Calculated properties

| compound | space group | functional | result |
|---|---|---|---|
| Hf4PN3 | P63/mmc | r²SCAN | reflectance at 450 nm 63 %; reflectance at 550 nm 76 %; reflectance at 633 nm 70 %; reflectance at 650 nm 70 % |
| LaNiPdAl5 | Imm2 | r²SCAN | mean Bader charge on lanthanum atoms 1.47 e; mean Bader charge on nickel atoms -3.46 e; mean Bader charge on palladium atoms -3.61 e; mean Bader charge on aluminum atoms 1.12 e |